{"compound": "CsTiCl₃ (cesium titanium trichloride)", "space_group": "No. 187", "method": "DFT-PBE", "total magnetic moment [μB/formula unit]": 0.00}
{"compound": "U₂Ir₂Sn", "space_group": "No. 127", "method": "DFT-PBEsol", "remark": "other calculations of this phase find no net moment", "total spin moment [μB/formula unit]": 1.80}
{"compound": "NaLaO₂ (sodium lanthanum oxide)", "space_group": "No. 59", "method": "DFT-PBEsol", "total spin moment [μB/formula unit]": 0.00}
{"compound": "NaCuFe₂O₄", "space_group": "No. 164", "method": "r2SCAN+U", "total spin moment per formula unit [μB]": 0.00}
{"compound": "Ta₃VPt₄", "space_group": "No. 42", "method": "DFT-PBEsol", "remark": "another spin order may be lower", "net moment per formula unit [μB]": 0.64}
{"compound": "Ag₂AuIn₆", "space_group": "No. 139", "method": "DFT-r2SCAN", "net magnetic moment [μB/formula unit]": 0.00}
{"compound": "VAt₂", "space_group": "No. 164", "method": "r2SCAN+rVV10", "total spin moment [μB per formula unit]": 0.00}
{"compound": "Sr₂RuNbO₆", "space_group": "No. 87", "method": "DFT-PBEsol", "net moment per formula unit [μB]": 0.99}
{"compound": "NaLiSc₂Te₄", "space_group": "No. 160", "method": "r2SCAN+rVV10", "net moment per formula unit [μB]": 0.00}
{"compound": "PbC₄O₄ (lead squarate)", "space_group": "No. 140", "method": "r2SCAN+rVV10", "total magnetic moment per formula unit [μB]": 0.00}
{"compound": "Fe4Ru5Rh3Sn4", "space_group": "P-43m", "method": "DFT-r2SCAN", "total magnetic moment [μB per formula unit]": 18.89}
{"compound": "CuBSe2", "space_group": "P-4m2", "method": "DFT-HSE06", "net moment [μB/formula unit]": 0.00}
{"compound": "Na2Mg5B4N8", "space_group": "C222", "method": "DFT-r2SCAN", "total magnetic moment [μB per formula unit]": 0.00}
{"compound": "Ti₃Mo₃Ga₂", "space_group": "No. 25", "method": "DFT-r2SCAN", "total spin moment [μB/formula unit]": 0.00}
{"compound": "KCo₂Se₂", "space_group": "No. 139", "method": "DFT-r2SCAN", "total spin moment [μB/formula unit]": 1.2}
{"compound": "Zn₁₉S₁₈", "space_group": "No. 115", "method": "DFT-r2SCAN", "total magnetic moment [μB/formula unit]": 0.00}
{"compound": "Cs₂LiWAsSe₃", "space_group": "No. 9", "method": "DFT-r2SCAN", "total magnetic moment [μB per formula unit]": 0.00}
{"compound": "Dy₃ScAlS₇", "space_group": "No. 173", "method": "r2SCAN+rVV10", "remark": "4f moments left out", "total magnetic moment per formula unit [μB]": 0.00}
{"compound": "Co₄Ni₂Cu₁₁", "space_group": "No. 166", "method": "DFT-r2SCAN", "remark": "the magnetic order is undecided", "magnetic moment per formula unit [μB]": 8.65}
{"compound": "CsErSe2", "space_group": "R-3m", "method": "DFT-HSE06", "remark": "other calculations of this phase find no net moment", "total magnetic moment per formula unit [μ_B]": 3.00}
{"compound": "Sr₃Ge₂O₇", "space_group": "No. 139", "method": "DFT-HSE06", "total spin moment [μB per formula unit]": 0.00}
{"compound": "Cs3K2Os2O11", "space_group": "P1", "method": "DFT-r2SCAN", "remark": "the magnetic order is undecided", "net moment [μB/formula unit]": 1.00}
{"compound": "YCrCo6", "space_group": "P4/mmm", "method": "DFT-PBEsol", "remark": "doubtful; another spin order may be lower", "magnetic moment [μB per formula unit]": 4.40}
{"compound": "BaPtGa", "space_group": "No. 198", "method": "DFT-r2SCAN", "total spin moment per formula unit [μB]": 0.00}
{"compound": "Na₅Fe₆Ge₂As₄", "space_group": "No. 35", "method": "DFT-r2SCAN", "net moment [μB/formula unit]": 0.00}
{"compound": "SrZnSb₂", "space_group": "No. 62", "method": "r2SCAN+rVV10", "total magnetic moment [μB per formula unit]": 0.00}
{"compound": "V₄GeSn₃", "space_group": "No. 10", "method": "DFT-PBEsol", "remark": "doubtful", "magnetic moment [μB per formula unit]": 0.13}
{"compound": "PbFe₂Cl₆", "space_group": "No. 162", "method": "TASK", "remark": "another spin order may be lower", "total magnetic moment per formula unit [μB]": 8.00}
{"compound": "MnNiF₄", "space_group": "No. 65", "method": "LAK", "remark": "not the ground state", "net magnetic moment [μB/formula unit]": 7.00}
{"compound": "KTaOCl₄", "space_group": "No. 5", "method": "DFT-r2SCAN", "net moment per formula unit [μB]": 0.00}
{"compound": "Nb₂VAu", "space_group": "No. 40", "method": "DFT-PBEsol", "net moment [μB/formula unit]": 1.02}
{"compound": "Sc₃Nb", "space_group": "No. 25", "method": "DFT-r2SCAN", "total spin moment per formula unit [μB]": 0.66}